Computed values

When HfGa4 (Im-3m) is calculated with PET-OMat-S (machine-learned potential), the cell volume V is 242.6 Å³, the number of formula units Z is 2 and the volume per atom is 24.26 Å³.
We ran r2SCAN+rVV10 on AgZnInTe3 (Cm) and found that its cell volume V (12 atoms) is 379.9 Å³.
We ran r2SCAN meta-GGA on Cu2C5NH4SCl (Pc) and found that its cell volume V is 346.9 Å³, its number of formula units Z is 2 and its volume per atom is 12.39 Å³.
When Ba2Cu3 (R-3m) is calculated with r2SCAN+SOC, the cell volume V (hexagonal axes) is 430.2 Å³, the number of formula units Z is 3 and the volume per atom is 28.68 Å³.
When Cs2ZnSn3Se8 (P212121) is calculated with optB88-vdW, the cell volume V (56 atoms) is 1846 Å³.
When Li2(BF4)F (C2/c) is calculated with r2SCAN meta-GGA, the cell volume V (32 atoms) is 417.0 Å³.
When HgF2 (P42/mnm) is calculated with HSE06 hybrid DFT, the cell volume V is 105.8 Å³ and the number of formula units Z is 2.
When Y3In3TiS8 (R-3m) is calculated with r2SCAN+rVV10, the cell volume V (hexagonal axes, Z = 3) is 1130 Å³.
When rock-salt ZrN (Fm-3m) is calculated with DFT (PBEsol), the cell volume V (8 atoms) is 94.44 Å³.
When SrPaS3 (Pnma) is calculated with r2SCAN meta-GGA, the cell volume V (20 atoms) is 498.4 Å³ and the volume per atom is 24.92 Å³.
We ran r2SCAN+U+rVV10 on ZnFeOCl3 (P21) and found that its cell volume V is 548.2 Å³ and its number of formula units Z is 4.
When NiSiP2 (P-4m2) is calculated with r2SCAN meta-GGA, the cell volume V is 66.76 Å³ and the number of formula units Z is 1.
We ran MEAM (force field) on fcc Ca and found that its cell volume V (4 atoms) is 173.8 Å³ and its volume per atom is 43.45 Å³.
When RuPdNi2Ge4 (Pm) is calculated with DFT (PBEsol), the cell volume V is 113.6 Å³ and the number of atoms in the cell is 8.
We ran r2SCAN+U on Al4V2O9 (P-3c1) and found that its cell volume V (30 atoms) is 272.4 Å³.
We ran r2SCAN meta-GGA on Pm2Zr2O7 (Ama2) and found that its cell volume V (Z = 4) is 599.7 Å³ and its volume per atom is 13.63 Å³.
We ran r2SCAN+rVV10 on PbHgO2 (Pnma) and found that its cell volume V is 293.4 Å³, its number of atoms in the cell is 16 and its volume per atom is 18.34 Å³.
We ran PET-OMat-S (machine-learned potential) on Zr3NbGa2C2 (P-3m1) and found that its cell volume V is 263.1 Å³ and its number of formula units Z is 2.
When BaLaTe2 (R-3m) is calculated with DFT (PBEsol), the cell volume V (hexagonal axes) is 437.1 Å³ and the number of formula units Z is 3.
We ran r2SCAN meta-GGA on Ca2NbO4Cl (Pbcm) and found that its cell volume V (Z = 4) is 531.2 Å³.
When TaRu2Ge (Fm-3m) is calculated with HSE06 hybrid DFT, the cell volume V (16 atoms) is 231.5 Å³.
We ran HISS on ScPt2Ni (I4/mmm) (remark: doubtful) and found that its cell volume V (8 atoms) is 121.6 Å³ and its volume per atom is 15.20 Å³.
When Ti3RuRh2 (P4/mmm) is calculated with PET-OMat-S (machine-learned potential), the cell volume V (Z = 1) is 89.04 Å³.
We ran r2SCAN+U on Hf2MoO6 (P-1) and found that its cell volume V is 100.6 Å³ and its number of atoms in the cell is 9.
We ran r2SCAN meta-GGA on CaPb (P4/mmm) and found that its cell volume V (Z = 1) is 58.86 Å³.
When LaPd2Ge (R-3m) is calculated with r2SCAN meta-GGA, the cell volume V (hexagonal axes, Z = 3) is 249.0 Å³.
We ran r2SCAN+U+rVV10 on Cu2CoSbO5 (P21/c) and found that its cell volume V is 430.9 Å³ and its number of atoms in the cell is 36.
We ran optB86b-vdW on BeHCO (P-3m1) and found that its cell volume V (8 atoms) is 63.52 Å³.
We ran r2SCAN meta-GGA on Th3Ni4Ge4 (Immm) and found that its cell volume V (22 atoms) is 408.1 Å³.
When Pb2Sb2O7 (Ima2) is calculated with r2SCAN meta-GGA, the cell volume V (44 atoms) is 620.8 Å³.
We ran PET-OMat-S (machine-learned potential) on TiCoGe (Pnma) and found that its cell volume V (Z = 4) is 166.6 Å³ and its volume per atom is 13.88 Å³.
When Pt7Pd2 (P-31m) is calculated with PET-OMat-S (machine-learned potential), the cell volume V is 139.7 Å³, the number of formula units Z is 1 and the volume per atom is 15.52 Å³.